First-principles data

At the r2SCAN level, HfAg3 (Pmmn, No. 59) shows a conventional cell volume of 143.4 Å³ and a number of atoms in the cell of 8.